Computed values

formula & space group & system & theory & remark & result \\
\hline
Pd$_{6}$GaTe & P4/mmm & - & r²SCAN & - & interband ε2 (3 eV) 13; interband ε2 (5 eV) 5.8 \\
CsK$_{2}$CuO$_{2}$ & I4/mmm & - & r²SCAN & - & electrons per atom (filled shells, Cs 5p) 5.9; band centre from the valence band top (filled shells, Cs 5p) -9.98 eV; electrons per atom (filled shells, K 3p) 5.9; band centre from the valence band top (filled shells, K 3p) -13.86 eV; electrons per atom (filled shells, Cu 3d) 9.5; band centre from the valence band top (filled shells, Cu 3d) -1.94 eV \\
MgWIr$_{2}$ & P4/mmm & - & r²SCAN & - & mean interband ε2 from 800 to 2500 nm 19 \\
KNa$_{2}$CuF$_{6}$ & P2$_{1}$/c & - & r2SCAN shifted to the HSE06 gap & - & refractive index at 589 nm (at 3° from a) 1.52; refractive index at 589 nm (along b) 1.52; refractive index at 589 nm (nearly perpendicular to the ab plane) 1.53 \\
Ti$_{5}$O$_{9}$ & P1 & - & r2SCAN+U & - & elastic constant (C44) 81.0 GPa; elastic constant (C55) 80.9 GPa; elastic constant (C66) 99.4 GPa; elastic constant (C14) 7.4 GPa; elastic constant (C15) 9.9 GPa; elastic constant (C16) -35.4 GPa \\
SmPdGa & Pnma & - & r²SCAN & - & plasma frequency 3.41 eV; rms Fermi velocity 3.98 ×10⁵ m/s; resistivity times mean free path 18.2 ×10⁻¹⁶ Ω m²; lowest plasma frequency 2.79 eV; highest plasma frequency 3.80 eV; resistivity times mean free path along best axis 14.9 ×10⁻¹⁶ Ω m² \\
delafossite AgAlO$_{2}$ & R$\bar{3}$m & under biaxial strain of +0.8% in the (0001) plane & HSE06+BSE & - & binding energy of the lowest direct exciton 0.426 eV; energy of the lowest bright exciton 3.910 eV; refractive index at 589 nm with excitons 2.471 \\
Ba$_{2}$ZrTaS$_{6}$ & P2$_{1}$/c & - & r2SCAN + SOC & The undoped crystal's own electrons and holes change the coefficient by 10 μV/K or more up to 10²¹ per cm³ at 300 K, up to 10²¹ at 600 K and up to 10²¹ at 900 K, and the second set's often at heavier doping and lower temperature too. Those values, of which some even have their sign reversed, hang on the overlap, and on giving electrons and holes the same relaxation time. r2SCAN can close a real gap. HSE06 gives these bands no gap & undoped Seebeck coefficient with scattering by density of states (300 K) -4 μV/K; undoped Seebeck coefficient with scattering by density of states (600 K) -8 μV/K; undoped Seebeck coefficient with scattering by density of states (900 K) -11 μV/K \\